First-principles data

Nb-Rh compound NbRh<sub>7</sub> in #225 by AM05 => cell volume V (32 atoms) 442.3 Å³
SSe<sub>2</sub>Ta<sub>2</sub> in #160 by r2SCAN+rVV10 => unit cell volume (hexagonal axes) 286.6 Å³, number of atoms in the cell 15
scandium germanide Sc<sub>2</sub>Ge in #164 by optPBE-vdW => unit cell volume (Z = 1) 75.78 Å³
Ag<sub>2</sub>Li<sub>2</sub>NbO<sub>12</sub>Ta<sub>3</sub> in #146 by DFT (PBEsol) => unit-cell volume (hexagonal axes) 684.6 Å³, number of formula units Z 3, volume per atom 11.41 Å³
BaIrIn5 in P4/mmm by DFT (r2SCAN) => volume of the unit cell 181.4 Å³, number of atoms in the cell 7
BrC<sub>2</sub>KN<sub>2</sub> in #12 by DFT (r2SCAN) => cell volume (12 atoms) 283.4 Å³, volume per atom 23.62 Å³
AlAs<sub>2</sub>B<sub>3</sub>N<sub>2</sub> in #44 by DFT-LDA => cell volume (16 atoms) 232.6 Å³
beta-CrK<sub>2</sub>O<sub>4</sub> by hybrid DFT (HSE06) => conventional cell volume 481.3 Å³, number of atoms in the cell 28